| Formula | Space group | System | Functional | Result |
|---|---|---|---|---|
| Pt2Pd3 | I4/mmm | +1% isotropic strain within the (110) plane | PBEsol+DMFT | max. long-lived d moment (PM state) 0.102 μB; max. d-shell μ_inst 0.783 μB; quasiparticle mass renormalization 1.094 |
| BaSrTaNbO6 | F-43m | - | PBEsol+DMFT | max. long-lived d moment (PM state) 0.362 μB; max. d-shell μ_inst 1.579 μB; quasiparticle mass renormalization 1.271 |
| CaNi2O3 | Immm | - | PBEsol+DMFT | max. long-lived d moment (PM state) 1.892 μB; max. d-shell μ_inst 1.922 μB |
| L10 VPt | - | - | PBEsol+DMFT | max. long-lived d moment (PM state) 0.358 μB; max. d-shell μ_inst 1.942 μB; quasiparticle mass renormalization 1.395 |
| VW | Cmmm | (100) surface, 4.6 Å thick | PBEsol+DMFT | max. long-lived d moment (PM state) 0.769 μB; max. d-shell μ_inst 2.096 μB; quasiparticle mass renormalization 1.329 |
| ZrV2C2 | Immm | - | PBEsol+DMFT | max. long-lived d moment (PM state) 0.111 μB; max. d-shell μ_inst 1.748 μB; quasiparticle mass renormalization 1.159 |
| TiNbPd4 | Cmmm | - | PBEsol+DMFT | max. long-lived d moment (PM state) 0.126 μB; max. d-shell μ_inst 1.726 μB; quasiparticle mass renormalization 1.117 |
| WRh | Amm2 | - | PBEsol+DMFT | max. long-lived d moment (PM state) 0.055 μB; max. d-shell μ_inst 1.278 μB; quasiparticle mass renormalization 1.043 |